Crystal & Symmetry & System & Functional & Result \\
\hline
InNaSe2 & #166 & - & derived from AMSET without the carriers' screening of phonons (r2SCAN's bands fitted to HSE06's, with spin-orbit coupling), and from the phonons' Boltzmann equation (r2SCAN+rVV10) & peak figure of merit with electrons at 600 K for the lattice scaled from 300 K 0.36 \\
HgInUBr6 & P-31c & - & r2SCAN+U & mean electron effective mass 16.00 electron masses \\
polar orthorhombic hafnium oxide & #29 & nearest-neighbor Si(Hf)–O(i) pair & HSE06 & binding energy (positive if they attract) (Fermi level at mid-gap) 1.03 eV; binding energy (positive if they attract) (between neutral defects) 0.97 eV \\
FeZr3Sc & #62 & - & r²SCAN & volume 21.4 Å³ per atom \\